Calculated properties

monoclinic CmTaO4 [#15] by r²SCAN shifted to the HSE06 gap => direct absorption onset at α = 1 μm⁻¹ 5.55 eV, computed excess of the optical onset over the energy gap 0.13 eV, direct absorption onset at α = 10 μm⁻¹ 5.75 eV, direct optical absorption coefficient α at λ = 589 nm 0.00 per μm, η_max of an ideal 0.5 μm thick solar cell (direct transitions only) 0.0 %
FeWO4Cl [P4/nmm] by r²SCAN+U+rVV10 shifted to the HSE06 gap => direct absorption onset at α = 1 μm⁻¹ 3.67 eV, computed excess of the optical onset over the energy gap 0.05 eV, direct absorption onset at α = 10 μm⁻¹ 3.87 eV, direct optical absorption coefficient α at λ = 589 nm 0.00 per μm, η_max of an ideal 0.5 μm thick solar cell (direct transitions only) 0.7 %
orthorhombic Li3FeF6 by r²SCAN+U shifted to the HSE06 gap => direct absorption onset at α = 1 μm⁻¹ 6.20 eV, computed excess of the optical onset over the energy gap 0.91 eV, direct absorption onset at α = 10 μm⁻¹ 6.29 eV, direct optical absorption coefficient α at λ = 589 nm 0.00 per μm, η_max of an ideal 0.5 μm thick solar cell (direct transitions only) 0.0 %
triclinic PbBeCrF6 [#1] by r²SCAN+U shifted to the HSE06 gap => direct absorption onset at α = 1 μm⁻¹ 4.05 eV, computed excess of the optical onset over the energy gap 0.12 eV, direct absorption onset at α = 10 μm⁻¹ 7.61 eV, direct optical absorption coefficient α at λ = 589 nm 0.00 per μm, η_max of an ideal 0.5 μm thick solar cell (direct transitions only) 0.0 %
C32H30N4O10 [P-1] by r²SCAN+rVV10 shifted to the HSE06 gap => direct absorption onset at α = 1 μm⁻¹ 3.79 eV, computed excess of the optical onset over the energy gap 0.09 eV, direct absorption onset at α = 10 μm⁻¹ 4.09 eV, direct optical absorption coefficient α at λ = 589 nm 0.00 per μm, η_max of an ideal 0.5 μm thick solar cell (direct transitions only) 0.3 %
tetragonal Na2SrV4O12 [#125] by r²SCAN shifted to the HSE06 gap => direct absorption onset at α = 1 μm⁻¹ 4.63 eV, computed excess of the optical onset over the energy gap 0.06 eV, direct absorption onset at α = 10 μm⁻¹ 4.83 eV, direct optical absorption coefficient α at λ = 589 nm 0.00 per μm, η_max of an ideal 0.5 μm thick solar cell (direct transitions only) 0.0 %
Ca2DyUO6 [R3] by r²SCAN+U shifted to the HSE06 gap (remark: 4f levels left out) => direct absorption onset at α = 1 μm⁻¹ 4.28 eV, computed excess of the optical onset over the energy gap 0.23 eV, direct absorption onset at α = 10 μm⁻¹ 5.70 eV, direct optical absorption coefficient α at λ = 589 nm 0.00 per μm, η_max of an ideal 0.5 μm thick solar cell (direct transitions only) 0.0 %
trigonal Fe2O(CO3)2 [#150] by r²SCAN+U shifted to the HSE06 gap => direct absorption onset at α = 1 μm⁻¹ 4.32 eV, computed excess of the optical onset over the energy gap 0.01 eV, direct absorption onset at α = 10 μm⁻¹ 4.54 eV, direct optical absorption coefficient α at λ = 589 nm 0.00 per μm, η_max of an ideal 0.5 μm thick solar cell (direct transitions only) 0.0 %
monoclinic Cu2C5NH4SCl [#7] by r²SCAN shifted to the HSE06 gap => direct absorption onset at α = 1 μm⁻¹ 3.02 eV, computed excess of the optical onset over the energy gap 0.43 eV, direct absorption onset at α = 10 μm⁻¹ 3.10 eV, direct optical absorption coefficient α at λ = 589 nm 0.00 per μm, η_max of an ideal 0.5 μm thick solar cell (direct transitions only) 3.6 %
C9H3FMn2O6 [C2/c] by r²SCAN+rVV10 shifted to the HSE06 gap => direct absorption onset at α = 1 μm⁻¹ 3.81 eV, computed excess of the optical onset over the energy gap 0.11 eV, direct absorption onset at α = 10 μm⁻¹ 5.26 eV, direct optical absorption coefficient α at λ = 589 nm 0.00 per μm, η_max of an ideal 0.5 μm thick solar cell (direct transitions only) 0.2 %
monoclinic CaPu(PO4)2 [#12] by r²SCAN shifted to the HSE06 gap => direct absorption onset at α = 1 μm⁻¹ 3.17 eV, computed excess of the optical onset over the energy gap 0.42 eV, direct absorption onset at α = 10 μm⁻¹ 4.45 eV, direct optical absorption coefficient α at λ = 589 nm 0.00 per μm, η_max of an ideal 0.5 μm thick solar cell (direct transitions only) 2.7 %
orthorhombic YZr5Si5O20(PO4) [#21] by r²SCAN shifted to the HSE06 gap => direct absorption onset at α = 1 μm⁻¹ 6.11 eV, computed excess of the optical onset over the energy gap 0.27 eV, direct absorption onset at α = 10 μm⁻¹ 6.76 eV, direct optical absorption coefficient α at λ = 589 nm 0.00 per μm, η_max of an ideal 0.5 μm thick solar cell (direct transitions only) 0.0 %